Computed values

* lithium platinum fluoride Li2PtF6 in P4_2/mnm: r2SCAN elastic stiffness constant C11 76.7 GPa, elastic stiffness constant C12 57.5 GPa, elastic stiffness constant C13 33.3 GPa, elastic stiffness constant C33 111 GPa, elastic stiffness constant C44 31.3 GPa, elastic stiffness constant C66 46.7 GPa